| Formula | Symmetry | Method | Mean electron effective mass [m_e] |
|---|---|---|---|
| Sc$_{4}$La$_{3}$GaO$_{12}$ | P-1, triclinic | GGA-PBEsol | 1.13 |
| CsPH | P1, triclinic | r2SCAN+rVV10 | 0.56 |
| NiScIO6 | P-31c | r2SCAN meta-GGA | 2.20 |
| AgBi2RuO6 | R3 | r2SCAN meta-GGA | 2.60 |